| Formula | Space group | Functional | Effective density of valence states at 300 K [per cm³] | Distance to the next valence band of its spin [eV] | Distance to the valence top of the other spin [eV] |
|---|---|---|---|---|---|
| chromium hafnium vanadium oxide CrHfVO6 | P42nm | r²SCAN+U | 2.3e+20 | 0.00 | 0.54 |
| NaLiRuF6 | C2/c | r2SCAN meta-GGA | 2.2e+21 | 0.00 | 0.71 |
| CaNiSiO4·H2O | Cc | r²SCAN+U | 5.3e+20 | 0.06 | 0.02 |
| lithium vanadium chloride Li3VCl6 | C2 | r²SCAN+U | 1.6e+20 | 0.11 | 0.92 |
| magnesium americium vanadium oxide MgAm2VO6 | C2/m | r²SCAN+U | 3e+20 | 0.02 | 2.01 |
| CaCu3Ga2O12Ru2 | C2/m | r2SCAN meta-GGA | 3.2e+19 | 0.03 | 0.29 |
| Na3VP3O9N | P213 | r²SCAN+U | 6.4e+20 | 0.00 | 1.51 |
| Ca2CmSbO6 | Pc | r2SCAN meta-GGA | 3.5e+20 | 0.00 | 0.63 |